Simulation summary

At the r2SCAN level, CdGeTe2 (space group P4/mmm, tetragonal) shows an atomic volume of 27.4 Å^3/atom.